DFT results

Compound & Symmetry & System & Method & Remark & Result \\
\hline
CeGa & Cmcm, no. 63 & - & DFT (LDA) & - & near-Fermi-level density of states (DOS, window half-width ≈ 0.2 eV) 3.731 states/eV per atom; Fermi velocity averaged over the Fermi surface 0.771 10⁵ m/s; electron spin polarization in an energy window around E$_F$ 56.76 %; largest on-site spin moment 0.543 μB \\
BaUSi$_2$O$_8$ & Cmcm, no. 63 & neutral Si$_{\mathrm{i}}$, 24-atom host supercell & DFT-HSE06 & doubtful: differences from other cells or methods may come from unequal k-meshes, smearings or other settings & largest on-site spin moment 0.725 μB \\
BiAs$_2$S$_4$ & P1, no. 1 & - & r2SCAN and r2SCAN+rVV10 & signs depend on the cell's orientation & linear EO (Pockels) coefficient r$_{31}$ -1.25 pm/V; linear EO (Pockels) coefficient r$_{41}$ -1.15 pm/V; linear EO (Pockels) coefficient r$_{52}$ 1.15 pm/V; linear EO (Pockels) coefficient r$_{12}$ -1.12 pm/V; linear EO (Pockels) coefficient r$_{62}$ 1.09 pm/V; linear EO (Pockels) coefficient r$_{63}$ 0.29 pm/V \\
cubic Dy$_2$O$_3$ & - & Al$_{\mathrm{Dy}}$, 8a site at (0, 0, 0) & DFT-HSE06 & further charges may be stable; 4f levels left out & (3+/2+) charge transition level above the VBM 0.44 eV; (3+/2+) charge transition level below the CBM 5.04 eV; (2+/0) charge transition level above the VBM 0.80 eV; (2+/0) charge transition level below the CBM 4.68 eV \\
BaTiSe$_2$S & P4/mmm, no. 123 & - & r2SCAN+rVV10 & - & calculated energy gap 0.00 eV \\
CaCu2As2 & P-3m1 & Ge substituting for As, 1 in 18 & r2SCAN+D3(BJ)-ATM & - & near-Fermi-level density of states (DOS, window half-width ≈ 0.4 eV) 0.596 states/eV per atom \\
Hf2MnRh & P4/mmm & - & DFT-HSE06 & - & lowest zone-center optical phonon frequency (negative if imaginary) 87.61 1/cm \\
rock-salt ZrC & - & - & DFT-HSE06 & - & calculated energy gap 0.00 eV \\
ordered Sc$_{0.25}$Al$_{0.75}$N & Pm, no. 6 & - & CHGNet 0.3.0 (machine-learned potential) & - & mean atomic volume 11.5 Å³ per atom \\
ordered MnFeCoGa$_{0.5}$Al$_{0.5}$ & P$\bar{4}$m2, no. 115 & - & DFT-r2SCAN & - & electric field gradient (EFG) V$_{zz}$ at gallium nuclei 0.23 ×10²¹ V/m²; Ga-site field-gradient asymmetry parameter 0.00; abs(C$_Q$) for Ga 0.957 MHz; frequency of the uppermost Ga NQR line 0.479 MHz; electric field gradient (EFG) V$_{zz}$ at aluminum nuclei -0.07 ×10²¹ V/m²; Al-site field-gradient asymmetry parameter 0.00 \\
CaO$_2$ & C2/c, no. 15 & (010) surface, 8.9 Å thin film & DFT-HSE06 & - & surface energy per unit area 1.40 J/m² \\
Yb(H$_2$SO$_4$)$_2$(HSO$_4$)$_2$ & P$\bar{1}$, no. 2 & - & r2SCAN+rVV10 & - & enthalpy of formation -1.48 eV/atom \\
Sr(BF$_4$)$_2$ & C2/m, no. 12 & - & DFT-r2SCAN & - & electric field gradient (EFG) V$_{zz}$ at strontium nuclei -6.43 ×10²¹ V/m²; Sr-site field-gradient asymmetry parameter 0.37; abs(C$_Q$) for Sr 47.4 MHz; frequency of the uppermost Sr NQR line 7.82 MHz; electric field gradient (EFG) V$_{zz}$ at boron nuclei 0.083 ×10²¹ V/m²; B-site field-gradient asymmetry parameter 0.32 \\
Zn$_2$In$_2$O$_5$ & P6$_3$/mmc, no. 194 & - & DFT-r2SCAN & without LO-TO splitting & top zone-centre optical mode 697 1/cm \\
Ti$_3$TaIn$_2$C$_2$ & P3m1, no. 156 & W$_{\mathrm{Ta}}$, 1/4 substitution & DFT-HSE06 & - & near-Fermi-level density of states (DOS, window half-width ≈ 0.4 eV) 0.237 states/eV per atom \\
BaCa$_2$MgSi$_2$O$_8$ & P$\bar{3}$, no. 147 & conduction-band electrons & r2SCAN + spin-orbit coupling & - & maximum power factor divided by relaxation time at 600 K with a Seebeck coefficient magnitude of at least 100 μV/K 7.3 ×10¹⁰ W/(m K² s) \\